r2SCAN meta-GGA run on CoNb₂N₃ (No. 189), dilute limit of Zn doping finished: solution energy of Zn on the Co site = 0.34 eV, solution energy of Zn on the Co site at saturation = 0.72 eV, Zn_Co defect relaxation volume ΔV_rel = 1.6 Å³